Au1 P1 S2 (#6) was studied in r²SCAN+rVV10, where its monolayer thickness between outermost atomic centers equals 2.96 Å, its centre-to-centre layer separation in the crystal equals 4.92 Å and its closest interlayer contact distance equals 3.39 Å.
the barium sulfide Ba3S2 (#166) was studied in r²SCAN+rVV10, where its monolayer thickness between outermost atomic centers equals 7.33 Å, its layer strain upon isolation from the bulk equals -0.7 %, its centre-to-centre layer separation in the crystal equals 11.49 Å and its closest interlayer contact distance equals 4.93 Å.